* ZB indium arsenide, vanadium dopant on an In site, at the chemical potential limit most favorable to the defect: r2SCAN+rVV10 with HSE06 band edges defect formation energy E^f for a mid-gap Fermi level 1.24 eV
* HfCo [Immm, orthorhombic]: r2SCAN meta-GGA logarithmic volume derivative of the magnetic moment 3.76, bulk modulus 149 GPa
* C₁₁H₁₄BrNO₃S [P-1, triclinic]: r2SCAN+rVV10 bulk modulus B 11 GPa
* lutetium iodide [R-3, rhombohedral]: r2SCAN+rVV10 average partial charge on lutetium by Bader partitioning 1.92 e, average partial charge on iodine by Bader partitioning -0.64 e
* molybdenum tetrafluoride [P4₂/mnm, tetragonal]: r2SCAN+U+rVV10 largest magnetic moment from the spin density integrated over an atomic sphere 0.98 Bohr magnetons, energy of the lowest competing magnetic order relative to the lowest altermagnetic order -30 meV per magnetic atom
* CaLa3Sn2 [Ibam]: r2SCAN meta-GGA net magnetization 0.17 T, spin polarization at the Fermi level 69 %
* RuRh₄Pt₄ [I4/mmm, tetragonal]: r2SCAN meta-GGA average partial charge on ruthenium by Bader partitioning 0.42 e, average partial charge on rhodium by Bader partitioning 0.13 e, average partial charge on platinum by Bader partitioning -0.23 e
* ZnTa₃B₈ [P6/mmm, hexagonal]: r2SCAN meta-GGA mass density 10.39 g/cm³, average nearest-neighbor distance 1.993 Å, length of lattice vector a 3.066 Å, c-axis lattice parameter 13.63 Å, mean distance between the zinc site and the 12 closest atoms 2.533 Å
* Nb3Mn8Si [P3m1]: r2SCAN meta-GGA PDOS(EF) of niobium 4d orbitals per eV per atom of Nb 0.86, PDOS(EF) of manganese 3d orbitals per eV per atom of Mn 0.65, PDOS(EF) of silicon 3p orbitals per eV per atom of Si 0.16
* Sr₃Ni₆As₂P₄ [Immm, orthorhombic]: r2SCAN meta-GGA spectral width of the hyperbolic regime 0.00 eV, mean ε2 over 800–2500 nm (interband only, no Drude term) 25
* CsLu5Se8 [C2/m]: r2SCAN+rVV10 me* 0.48 m_0
* KLaPuCl₆ [P-31c, trigonal]: r2SCAN+rVV10 splitting between the top valence band and the next same-spin band 0.00 eV
* K₃InV₂Cl₉ [P-3m1, trigonal]: r2SCAN+U+rVV10 splitting between the top valence band and the next same-spin band 0.46 eV
* zircon-type hafnium silicate, O self-interstitial: r2SCAN with HSE06 band edges (remark: further charges may be stable) no-phonon line energy for electron trapping by the defect in charge state -1 4.10 eV, lattice relaxation energy for electron capture by the -1 charge state 2.37 eV, mean energy of the phonons coupled to electron capture by a center of charge -1 70 meV, classical energy barrier to non-radiative electron capture by the defect in charge state -1 0.32 eV, photoluminescence peak energy for radiative recombination of a conduction-band electron with the defect in charge state -1 1.73 eV, FWHM at 300 K of the luminescence from electron capture by a centre of charge -1 1.03 eV
* Ce3EuO4Br4 [P4mm]: r2SCAN+rVV10 cerium 5d occupation number per atom 1.3, band center ε_5d − EF of occupied Ce states -4.82 eV, cerium 4f occupation number per atom 1.2, band center ε_4f − EF of occupied Ce states -0.79 eV, europium 5d occupation number per atom 1.1, band center ε_5d − EF of occupied Eu states -4.28 eV
* barium calcium tungstate [I4/m, tetragonal], interstitial H atom: r2SCAN with HSE06 band edges (remark: further charges may be stable) number of unpaired electrons (q = +1) 0.00, number of unpaired electrons (q = 0) 1
* TiNiSi-type MnNiSi: r2SCAN+DMFT at 600 K with a fixed double counting, paramagnetic, with an assumed rate for phonons paramagnetic ρ_DMFT(600 K) 200 μΩ cm, paramagnetic-state thermoelectric power at 600 K from dynamical mean-field theory 2 μV K⁻¹
* Rb4RuO4 [I4/m]: r2SCAN meta-GGA total magnetic moment per atom 0.00 Bohr magnetons per atom
* titanium diselenide [Fd-3m, cubic]: r2SCAN+rVV10 total magnetic moment per atom 0.00 Bohr magnetons per atom
* Hf₂NbIr [P4/mmm, tetragonal]: r2SCAN meta-GGA NN Hf–Ir separation 2.83 Å, NN Hf–Nb separation 2.95 Å
* ErCo(CN)6·4H2O [Cmcm]: r2SCAN+rVV10 average partial charge on erbium by Bader partitioning 2.32 e, average partial charge on cobalt by Bader partitioning 1.01 e, average partial charge on carbon by Bader partitioning 0.92 e, average partial charge on oxygen by Bader partitioning -1.25 e, average partial charge on nitrogen by Bader partitioning -1.49 e, average partial charge on hydrogen by Bader partitioning 0.63 e
* MgMnO₂ [R-3m, rhombohedral]: r2SCAN+U mean Mg Bader volume 4.6 Å3, mean Mn Bader volume 9.4 Å3, mean O Bader volume 13.3 Å3
* Sr2CuGeSi2 [Fmmm]: DFT (PBEsol) mean atomic volume 22.4 Å3/atom
* BeSiB2O6 [Fdd2]: DD-r2SCANH calculated bandgap 10.50 eV